Calculated properties

[PET-OMat-S (machine-learned potential)] CuCoRuTi3 (space group I4/mmm, no. 139): unit cell volume (24 atoms) = 340.2 Å³
[PET-OMat-S (machine-learned potential)] Zn2RuTi3 (space group P4/mmm, no. 123): unit cell volume = 91.39 Å³, number of atoms in the cell = 6